r2SCAN shifted to the HSE06 gap gives Rb$_{2}$AgYF$_{6}$ (space group P2$_{1}$/c) a refractive index at long wavelengths of 1.48, an electronic permittivity of 2.19, a refractive index at 589 nm of 1.49, a birefringence at long wavelengths of 0.001, a birefringence at 589 nm of 0.001 and a Abbe number of 81.

r2SCAN predicts that Pd5B2 (space group C2/c) has a plasma frequency of 4.20 eV, a rms Fermi velocity of 5.31 ×10⁵ m/s, a resistivity times mean free path of 15.5 ×10⁻¹⁶ Ω m², a lowest plasma frequency of 3.80 eV, a highest plasma frequency of 4.41 eV and a resistivity times mean free path along best axis of 14.2 ×10⁻¹⁶ Ω m².

r2SCAN+rVV10 predicts that 3R-TaSe$_{2}$ (0001) (space group R3m) (Se-terminated, with Ta beneath, from the bulk band edges) has a surface ionization energy of 5.61 eV.

r2SCAN predicts that Mg$_{2}$Ag$_{2}$Au (space group C2/m) has a shear modulus of 30.5 GPa, a Young's modulus of 81.7 GPa, a Poisson ratio of 0.34, a density of 8.69 g/cm³, a hydrostatic bulk modulus of 85.4 GPa and a universal anisotropy index of 3.2.

r2SCAN gives HfTiO4 (space group P1) (at 300 K) a frequency below which heat is carried in 100 nm grains (50%) of 65 cm-1 and a frequency below which heat is carried in 100 nm grains (90%) of 281 cm-1.

r2SCAN gives LiLaGe (space group P6$_{3}$mc) a bulk modulus of 55 GPa.

r2SCAN predicts that Ti$_{2}$Nb$_{3}$Ru (space group P6$_{3}$/mmc) has a resistivity times mean free path along worst axis of 28.5 ×10⁻¹⁶ Ω m².

PBEsol predicts that RuCo$_{4}$Cu$_{3}$ (space group Pmmm) has an energy of formation of 0.23 eV per atom.